Calculated properties

Within DFT-PBE, SrSnNbTiO6 [F-43m] is found to have a unit cell volume of 513.9 Å³ and a number of atoms in the cell of 40.
the aluminum indium gallium selenide Al2InGaSe4 [I222] was studied in PET-OMat-S (machine-learned potential), where its unit cell volume equals 405.6 Å³ and its number of atoms in the cell equals 16.
Within PET-MAD-S 1.6 (machine-learned potential), YZrSb2 [C2/m] is found to have a unit cell volume of 215.8 Å³ and a number of atoms in the cell of 8.
Cd2AsCl [P3m1] was studied in AM05, where its unit cell volume equals 117.6 Å³ and its number of atoms in the cell equals 4.
SrNbH5 [Pnnm] was studied in DFT-r2SCAN, where its unit cell volume (28 atoms) equals 311.6 Å³ and its volume per atom equals 11.13 Å³.
CGeSi4 [Imm2] was studied in DFT-PBEsol, where its unit cell volume equals 199.8 Å³ and its number of formula units Z equals 2.
the Ru-Cu compound RuCu [P-6m2] was studied in DFT-PBEsol, where its unit cell volume (Z = 1) equals 25.35 Å³.
the Y-Pt-In compound Y4PtIn3 [P4/mmm] was studied in DFT-r2SCAN, where its unit cell volume (8 atoms) equals 201.8 Å³.
the Co-Ni-Zn compound Co2Ni8Zn [C2/m] was studied in PET-OMat-S (machine-learned potential), where its unit cell volume equals 241.9 Å³ and its number of atoms in the cell equals 22.
Within PBEsol+SOC, CdSnN2 [I-42d] is found to have a unit cell volume (Z = 4) of 246.9 Å³.
Within DFT-PBEsol, the magnesium molybdenum oxide Mg2Mo3O8 [C2/m] is found to have a unit cell volume (Z = 2) of 280.8 Å³ and a volume per atom of 10.80 Å³.
Within WC, the Ag-Sc-Pd compound Ag2ScPd2 [C2/m] is found to have a unit cell volume of 164.2 Å³ and a number of formula units Z of 2.
Within DFT-r2SCAN, the magnesium indium vanadium sulfide MgInVS4 [Imma] is found to have a unit cell volume of 585.5 Å³ and a number of atoms in the cell of 28.
PbGeTeO6 [P-6c2] was studied in DFT-PBEsol, where its unit cell volume (Z = 2) equals 247.3 Å³.
Ni2TeSe [P-6m2] was studied in DFT-PBE, where its unit cell volume equals 68.01 Å³ and its number of formula units Z equals 1.
Within DFT-r2SCAN, Zr2SiN4 [Pmma] is found to have a unit cell volume of 166.0 Å³, a number of formula units Z of 2 and a volume per atom of 11.86 Å³.